DFT results

AuNb in Cmme, #67
functional: DFT (PBEsol)
cell volume: 137.3 Å³
number of atoms in the cell: 8